r2SCAN meta-GGA predicts that Li3Cu3Ta2S8 in I222 has a me* of 2.80 m_0.
r2SCAN meta-GGA gives RbReF8 in P4/nmm a me* of 13.00 m_0.
r2SCAN+rVV10 predicts that C16H14O4S2 in P-1 has a me* of 23.00 m_0.
r2SCAN meta-GGA gives PbZrO3 in R-3c a me* of 0.44 m_0.
r2SCAN+U gives Li2SrUCl8 in Cmmm a me* of 8.50 m_0.
r2SCAN meta-GGA predicts that PbPtTeO6 in P-31c has a me* of 1.60 m_0.
r2SCAN meta-GGA gives Ag(AsF6)F in Imma a me* of 2.20 m_0.
rVV10 predicts that C6H6B2F2O4 in P-1 has a me* of 1.22 m_0.